Computed values

1. SrNiPdZn in R3m: DFT-r2SCAN unscreened Drude plasma energy 4.91 eV, minimum unscreened plasma energy over polarizations 3.48 eV, first (lowest) plasmon energy 6.27 eV, LSPR quality factor −ε′/ε″ (λ = 633 nm) 0.30, percentage of solar radiation absorbed by an opaque slab 41 %, daylight transmittance of a 10 nm film 35 %
2. Sr2Ag2Sn in P4/mbm: DFT-r2SCAN unscreened Drude plasma energy 3.83 eV, minimum unscreened plasma energy over polarizations 2.85 eV, first (lowest) plasmon energy 10.69 eV, LSPR quality factor −ε′/ε″ (λ = 633 nm) 0.50, percentage of solar radiation absorbed by an opaque slab 38 %, daylight transmittance of a 10 nm film 37 %
3. YPdPt4Al2 in I4/mmm: DFT-r2SCAN unscreened Drude plasma energy 4.16 eV, minimum unscreened plasma energy over polarizations 4.07 eV, first (lowest) plasmon energy 16.20 eV, percentage of solar radiation absorbed by an opaque slab 45 %, daylight transmittance of a 10 nm film 21 %, hyperbolic window width 0.00 eV
4. LaZnGa2 in Cmcm: DFT-r2SCAN unscreened Drude plasma energy 4.24 eV, minimum unscreened plasma energy over polarizations 3.55 eV, first (lowest) plasmon energy 13.14 eV, LSPR quality factor −ε′/ε″ (λ = 633 nm) 0.07, percentage of solar radiation absorbed by an opaque slab 38 %, daylight transmittance of a 10 nm film 16 %
5. MgSi in Cmcm: DFT-r2SCAN unscreened Drude plasma energy 5.40 eV, minimum unscreened plasma energy over polarizations 3.91 eV, first (lowest) plasmon energy 15.10 eV, percentage of solar radiation absorbed by an opaque slab 45 %, daylight transmittance of a 10 nm film 19 %, hyperbolic window width 0.26 eV
6. LaScMg2 in P4/mmm: DFT-r2SCAN unscreened Drude plasma energy 3.16 eV, first (lowest) plasmon energy 11.02 eV, LSPR quality factor −ε′/ε″ (λ = 633 nm) 0.54, percentage of solar radiation absorbed by an opaque slab 38 %, daylight transmittance of a 10 nm film 29 %, hyperbolic window width 0.00 eV
7. Ca2Co2Ir3B4 in Fmmm: DFT-r2SCAN unscreened Drude plasma energy 3.27 eV, minimum unscreened plasma energy over polarizations 2.97 eV, first (lowest) plasmon energy 17.03 eV, percentage of solar radiation absorbed by an opaque slab 48 %, daylight transmittance of a 10 nm film 28 %, hyperbolic window width 0.00 eV
8. Nb2RhSe6 in C2/m: r2SCAN+rVV10 unscreened Drude plasma energy 2.37 eV, minimum unscreened plasma energy over polarizations 0.63 eV, first (lowest) plasmon energy 7.75 eV, percentage of solar radiation absorbed by an opaque slab 61 %, daylight transmittance of a 10 nm film 39 %, hyperbolic window width 0.19 eV